formula  symmetry  theory  remark  r63^ion [pm/V]  r41^ion [pm/V]
AgMg2GaTe4  No. 121  r²SCAN and r²SCAN+rVV10  signs depend on the cell's orientation  0.48  0.02